Calculated properties

Sc4AsTe3 [#164], spin-orbit: if heavy | Eliashberg theory (on r2SCAN's linear response, with PBEsol's spin-orbit correction) | superconducting temperature by isotropic Eliashberg theory: 0.0 K | superconducting temperature by anisotropic Eliashberg theory in r2SCAN, with any correction for spin-orbit coupling: 0.0 K | electron-phonon coupling λ: 0.25 | logarithmic mean energy of the phonons that couple in r2SCAN, with any correction for spin-orbit coupling: 17.0 meV | Sommerfeld coefficient γ in r2SCAN, with any correction for spin-orbit coupling: 12.07 mJ/(mol K²) | product of λ and the phonons' mean square energy in r2SCAN, with any correction for spin-orbit coupling: 100 meV²